First-principles data

The (110) facet of Mg2RhAu intermetallic (space group P4/mmm) (9.1 Å thick) was studied in DFT (r2SCAN), where its specific surface energy equals 1.3 J/m^2. The (11-20) surface of ZnHfN2 (space group R-3m) (5.0 Å film) was studied in DFT (r2SCAN), where its specific surface energy equals 1.7 J/m^2. The (10-10) surface of TiO(NO3)2 (space group P31) was studied in r2SCAN+U+rVV10, where its specific surface energy equals 0.2 J/m^2. The (110) facet of FeCo5 intermetallic (space group P4/mmm) (10.4 Å thick) was studied in MACE-MPA-0 (machine-learned potential), where its specific surface energy equals 2.4 J/m^2. Within DFT (r2SCAN), the (102) facet of KGaO2 (potassium gallium oxide) (space group Pbca) (remark: perhaps lowered by a distortion) is found to have a specific surface energy of 1.0 J/m^2. Within r2SCAN+rVV10, the (302) surface of KHTe (space group Pbca) is found to have a specific surface energy of 0.2 J/m^2. Within DFT (r2SCAN), the (010) facet of Sm3Ru intermetallic (space group Pnma) (Sm termination above SmRu) is found to have a specific surface energy of 0.9 J/m^2. The (100) surface of TiNbO4 (space group I-4m2) was studied in DFT (r2SCAN), where its specific surface energy equals 0.8 J/m^2. Within PET-OMat-S+D3(BJ) (machine-learned potential), the (010) facet of RhAsS (space group Pca21) (5.8 Å thick) is found to have a specific surface energy of 1.7 J/m^2. The (110) facet of Zr10NiSnSb4 (zirconium nickel tin antimonide) (space group I422) (spin-restricted) was studied in DFT (r2SCAN), where its specific surface energy equals 1.4 J/m^2. The (021) surface of CaGeO3 perovskite (space group Pnma) was studied in DFT (r2SCAN), where its specific surface energy equals 1.3 J/m^2. Within DFT (r2SCAN), the (100) surface of Mn3Al2B2 (space group Cmmm) (5.7 Å film) is found to have a specific surface energy of 2.3 J/m^2. Within SOGGA, the (110) facet of Cs2TaBr6 (cesium tantalum bromide) (space group Fm-3m) (11.3 Å thick) (remark: doubtful: it includes the strain energy of another functional's geometry) is found to have a specific surface energy of 0.1 J/m^2. Within DFT (r2SCAN), the (21-30) surface of BaSO4 (space group P6222) is found to have a specific surface energy of 0.3 J/m^2. Within r2SCAN+SOC, the (110) surface of SrMg4 (space group I4/m) (10.2 Å film) (remark: doubtful: it includes the strain energy of another functional's geometry) is found to have a specific surface energy of 0.7 J/m^2. Within DFT (r2SCAN), the (105) facet of YNi2Si2 (yttrium nickel silicide) (space group I4/mmm) (spin-restricted) is found to have a specific surface energy of 1.8 J/m^2. Within DFT (r2SCAN), the (301) facet of Pd5Ag4 intermetallic (space group I4/mmm) is found to have a specific surface energy of 1.3 J/m^2. Within DFT (r2SCAN), the (110) facet of Dy2Fe15Co2C (dysprosium iron cobalt carbide) (space group C2/m) is found to have a specific surface energy of 2.2 J/m^2. Within DFT (r2SCAN), the (100) facet of Mn3GaN (manganese gallium nitride) (space group Pm-3m) is found to have a specific surface energy of 1.1 J/m^2. Within DFT (r2SCAN), the (103) surface of EuPd2Si2 (space group I4/mmm) (ending in Pd over Si) is found to have a specific surface energy of 1.1 J/m^2. Within r2SCAN+rVV10, the (100) facet of Sn2Ge2SeS3 (space group Pm) is found to have a specific surface energy of 0.3 J/m^2. The (0001) surface of Tl4V2O7 (space group P-3m1) was studied in DFT (r2SCAN), where its specific surface energy equals 0.2 J/m^2. The (100) facet of YCo2In intermetallic (space group Pmma) (half a plane of Co termination above YCoIn) was studied in DFT (r2SCAN), where its specific surface energy equals 1.5 J/m^2. Within optB88-vdW, the (010) surface of Nb3Ru (space group Immm) (9.0 Å film) (remark: doubtful: it includes the strain energy of another functional's geometry) is found to have a specific surface energy of 2.4 J/m^2.